formula, space group, theory, result
SnGeS4, C2/m, r2SCAN + SOC, spin-orbit-induced spin splitting in the valence band 0.00 meV; valence-band spin-splitting coefficient α 0.00 eV Å; spin splitting of the conduction band 0.00 meV; conduction band spin splitting parameter α_c 0.00 eV Å
BaGeWO6, P-31c, r2SCAN + SOC, spin-orbit-induced spin splitting in the valence band 0.00 meV; valence-band spin-splitting coefficient α 0.00 eV Å; spin splitting of the conduction band 0.00 meV; conduction band spin splitting parameter α_c 0.00 eV Å
Na2Pt(OH)6, P-3, r2SCAN + SOC, spin-orbit-induced spin splitting in the valence band 0.00 meV; valence-band spin-splitting coefficient α 0.00 eV Å; spin splitting of the conduction band 0.00 meV; conduction band spin splitting parameter α_c 0.00 eV Å
C10H6Te2, P-1, r2SCAN + SOC, spin-orbit-induced spin splitting in the valence band 0.00 meV; valence-band spin-splitting coefficient α 0.00 eV Å; spin splitting of the conduction band 0.00 meV; conduction band spin splitting parameter α_c 0.00 eV Å
Zn4AsNBr2, I-4, r2SCAN + SOC, spin-orbit-induced spin splitting in the valence band 0.00 meV; spin splitting of the conduction band 0.00 meV
HfSnS4, P2/m, r2SCAN + SOC, spin-orbit-induced spin splitting in the valence band 0.00 meV; valence-band spin-splitting coefficient α 0.00 eV Å; spin splitting of the conduction band 0.00 meV; conduction band spin splitting parameter α_c 0.00 eV Å
C17H8Br2F4O2, P-1, r2SCAN + SOC, spin-orbit-induced spin splitting in the valence band 0.00 meV; valence-band spin-splitting coefficient α 0.00 eV Å; spin splitting of the conduction band 0.00 meV; conduction band spin splitting parameter α_c 0.00 eV Å
SrGeF, R-3m, r2SCAN + SOC, spin-orbit-induced spin splitting in the valence band 0.00 meV; valence-band spin-splitting coefficient α 0.00 eV Å; spin splitting of the conduction band 0.00 meV; conduction band spin splitting parameter α_c 0.00 eV Å